1. ZnMg4Se2Te3 (space group C2/m): DFT-r2SCAN formation energy -1.0 eV per atom
2. tetragonal LaNbO$_{4}$: DFT (LDA) formation energy -3.5 eV per atom
3. triclinic thallium silver neptunium selenide (Tl$_{2}$AgNp$_{2}$Se$_{6}$) (space group No. 2): r²SCAN+rVV10 formation energy -1.0 eV per atom
4. cubic AgHg$_{12}$ intermetallic (space group No. 204): DFT-r2SCAN formation energy 0.0 eV per atom
5. BaSr3O8 (space group Immm): DFT-PBEsol formation energy -2.0 eV per atom
6. hexagonal titanium zinc antimonide (Ti$_{5}$ZnSb$_{3}$) (space group No. 193): DFT-r2SCAN formation energy -0.6 eV per atom
7. tetragonal holmium iron silicide (HoFeSi$_{3}$) (space group No. 107): DFT-r2SCAN formation energy -0.5 eV per atom
8. monoclinic Ru$_{5}$PtAl$_{6}$ intermetallic (space group No. 12): MACE-MPA-0 (machine-learned potential) formation energy -0.8 eV per atom
9. Np1 O6 Sb1 Tl1 (space group Imma): r²SCAN+U formation energy -2.1 eV per atom
10. BaSrCa14 (space group Amm2): DFT-r2SCAN formation energy 0.0 eV per atom
11. monoclinic ZrMnAu$_{4}$ intermetallic (space group No. 12): DFT (LDA) (remark: doubtful: it includes the strain energy of another functional's geometry) formation energy -0.2 eV per atom
12. tetragonal NpI$_{4}$Cl (space group No. 87): r²SCAN+rVV10 formation energy -1.0 eV per atom